{"formula": "BaCaOS", "sg": "P63mc, #186", "xc": "GGA-PBEsol", "unit cell volume [Å³]": 200.9, "number of formula units Z": 2}
{"formula": "Ag2BaGeS4", "sg": "I-42m, #121", "xc": "GGA-PBE", "unit cell volume (Z = 2) [Å³]": 388.0, "volume per atom [Å³]": 24.25}
{"formula": "CsCl-type InPd", "xc": "r2SCAN meta-GGA", "volume of the unit cell [Å³]": 35.02, "number of formula units Z": 1}
{"formula": "IrTi2V2", "sg": "I4/mmm, #139", "xc": "SevenNet-l3i5 (machine-learned potential)", "unit cell volume [Å³]": 147.1, "number of formula units Z": 2}
{"formula": "BiKMg2RbSb", "sg": "Aem2, #39", "xc": "SevenNet-0 (machine-learned potential)", "volume of the unit cell [Å³]": 1711, "number of atoms in the cell": 48, "volume per atom [Å³]": 35.65}
{"formula": "AgBr4K3", "sg": "Pm-3m, #221", "xc": "PET-OMAD-S (machine-learned potential)", "unit cell volume (Z = 1) [Å³]": 250.1}
{"formula": "Li4CuNiO4", "sg": "Aea2", "xc": "PBE+U", "unit cell volume [Å³]": 398.4, "number of atoms in the cell": 40}
{"formula": "Cs2Ge5La3Se7Th3", "sg": "P1, #1", "xc": "GGA-PBEsol", "cell volume V (Z = 1) [Å³]": 618.2, "volume per atom [Å³]": 30.91}
{"formula": "Co3Pt7", "sg": "C2/m, #12", "xc": "EAM (force field)", "conventional cell volume (Z = 2) [Å³]": 274.8}
{"formula": "FeCoV2O6", "sg": "P-1", "xc": "PBE+U", "unit cell volume (10 atoms) [Å³]": 117.4}
{"formula": "ordered Mg0.5Cd0.5Te", "sg": "P-4m2, #115", "xc": "r2SCAN meta-GGA", "volume of the unit cell (4 atoms) [Å³]": 138.0}
{"formula": "AgAl2LiTe4", "sg": "I-4, #82", "xc": "HSE06 hybrid DFT", "cell volume (16 atoms) [Å³]": 485.6, "volume per atom [Å³]": 30.35}